Calculated properties

Ba2SrFeS6 [I4/m] by r2SCAN meta-GGA -> conventional cell volume (20 atoms) 511.5 Å³